First-principles data

- Na4SrSb2 in #166: HSE06+D3 conventional cell volume (hexagonal axes, Z = 3) 575.4 Å³, volume per atom 27.40 Å³
- dhcp Pd in P63/mmc: GFN1-xTB (tight binding) unit cell volume 63.52 Å³, number of atoms in the cell 4
- palladium diselenide in #205: PBE cell volume 246.2 Å³, number of atoms in the cell 12
- elpasolite Cs2NaLuBr6 in Fm-3m: PBEsol conventional cell volume 1384 Å³, number of formula units Z 4
- Ta5Ge3 in #140: RPBE unit cell volume (Z = 4) 546.6 Å³, volume per atom 17.08 Å³
- CaSeBr in #12: r2SCAN+rVV10 cell volume V (Z = 4) 325.4 Å³
- antiperovskite Fe3PdN: r2SCAN unit cell volume 56.90 Å³, number of atoms in the cell 5
- WC-type vanadium(III) nitride: LDA unit cell volume (2 atoms) 16.30 Å³, volume per atom 8.150 Å³
- 2H-vanadium(IV) sulfide in #194: BEEF-vdW volume of the unit cell (Z = 2) 114.2 Å³, volume per atom 19.03 Å³
- Mn2RuAl5 in #44: PBEsol unit-cell volume (Z = 4) 420.7 Å³, volume per atom 13.15 Å³
- GdCu2Zn3 in P6/mmm: r2SCAN unit cell volume (Z = 1) 94.92 Å³
- Pb3Se2Te in #15: GFN1-xTB (tight binding) unit cell volume (Z = 4) 653.5 Å³